DFT results

Crystal  Space group  Functional  Result
C16 Zr2Ni  I4/mcm  DFT (PBE)  unit-cell volume 221.4 Å³; number of atoms in the cell 12
trigonal Ca2VO3  P-3m1  DFT (r2SCAN)  unit-cell volume (Z = 1) 73.14 Å³; volume per atom 12.19 Å³
cubic AuGeSb  F-43m  DFT (PBEsol)  unit-cell volume (Z = 4) 274.8 Å³
tetragonal Ti2CuAl5  P4/mmm  DFT (r2SCAN)  unit-cell volume (Z = 1) 119.6 Å³
cubic BaScO3  Pm-3m  hybrid DFT (HSE06)  unit-cell volume 72.80 Å³; number of formula units Z 1
monoclinic CaMg5Se6  C2/m  PET-MAD-S 1.6 (machine-learned potential)  unit-cell volume (Z = 2) 515.1 Å³
monoclinic ZnHg4Se2Te3  Cm  Stillinger-Weber (force field)  unit-cell volume 602.7 Å³; number of formula units Z 2; volume per atom 30.14 Å³
monoclinic ordered Ga0.75Al0.25N  Pm  GFN1-xTB (tight binding)  unit-cell volume (8 atoms) 102.4 Å³
monoclinic NiTi2S4  C2/m  MACE-MPA-0 (machine-learned potential)  unit-cell volume (Z = 2) 226.6 Å³
tetragonal Sc5Pd4Pt5ZnSn4  I-4  DFT (r2SCAN)  unit-cell volume (38 atoms) 677.5 Å³; volume per atom 17.83 Å³
trigonal TiNb2CN2  P3m1  BEEF-vdW  unit-cell volume (6 atoms) 65.37 Å³
cubic elemental silver (Ag)  Fm-3m  r2SCAN+D3(BJ)  unit-cell volume (4 atoms) 67.57 Å³